Calculated properties

According to DFT-HSE06, AlHg2CuS4 (I-42m, No. 121) has a cell volume V of 353.4 Å³ and a number of formula units Z of 2.
According to EAM (force field), CuAgCo2 (I4/mmm, No. 139) (remark: doubtful: it relaxed to a cell whose proportions differ from the given one's by over 8%) has a cell volume (Z = 2) of 104.5 Å³.
According to DFT-r2SCAN, Te (C2/m, No. 12) has a conventional cell volume (6 atoms) of 196.1 Å³.
At the SevenNet-l3i5+D3(BJ) (machine-learned potential) level, InGa2N3 (P3m1, No. 156) shows a cell volume V of 77.49 Å³, a number of formula units Z of 1 and a volume per atom of 12.92 Å³.
According to mBEEF, ordered Hf0.5Zr1.5GeN (P3m1, No. 156) has a volume of the conventional unit cell (8 atoms) of 123.5 Å³.
According to Stillinger-Weber (force field), Zn6STe5 (Cm) has a conventional cell volume (Z = 2) of 643.7 Å³.
According to DFT-r2SCAN, CuRhMoW (Pmmm, No. 47) has a unit cell volume of 56.52 Å³ and a number of formula units Z of 1.
At the DFT-PBEsol level, YIn2Cu3O6 (C2/m) shows a volume of the unit cell (Z = 2) of 338.1 Å³.
According to DFT-PBE, Ga2NP (P3m1, No. 156) has a cell volume V of 64.58 Å³, a number of atoms in the cell of 4 and a volume per atom of 16.14 Å³.
At the DFT-PBEsol level, Bi3In3Te5Se (Cm, No. 8) shows a cell volume V of 774.1 Å³ and a number of formula units Z of 2.
According to PET-OMAD-S (machine-learned potential), NaCl-type ScAs has a cell volume (Z = 4) of 158.5 Å³.
According to MACE-MPA-0 (machine-learned potential), zinc-blende Sn0.5Ge0.5 has a cell volume (8 atoms) of 227.8 Å³ and a volume per atom of 28.48 Å³.
At the DFT-r2SCAN level, Sr4Pd5P5 (Cmcm) shows a volume of the conventional unit cell (Z = 4) of 1136 Å³.
At the DFT-r2SCAN level, SnAgY2 (Amm2, No. 38) shows a cell volume V of 212.8 Å³, a number of atoms in the cell of 8 and a volume per atom of 26.60 Å³.
At the r2SCAN+U+rVV10 level, SnTi3O8 (Cmmm, No. 65) shows a conventional cell volume of 259.0 Å³ and a number of formula units Z of 2.
According to PBE+U, CrSc2KF10 (Pmma, No. 51) has a conventional cell volume of 393.7 Å³, a number of formula units Z of 2 and a volume per atom of 14.06 Å³.